Computed values

Task: estimate the optB88-vdW result for MgAl$_2$Te$_4$ in R$\bar{3}$m, no. 166.
Answer: volume of the unit cell (hexagonal axes) 663.6 Å³ and number of formula units Z 3

Task: estimate the r²SCAN result for La$_2$MgPdO$_6$ in P2$_1$/c, no. 14.
Answer: volume of the unit cell (20 atoms) 247.0 Å³

Q: What does r²SCAN give for Ca2AgSi in Fm-3m?
A: The volume of the unit cell is 378.4 Å³ and the number of formula units Z is 4.

Q: What does r²SCAN give for La$_3$Al$_5$O$_{12}$ garnet?
A: The volume of the unit cell (160 atoms) is 1907 Å³ and the volume per atom is 11.92 Å³.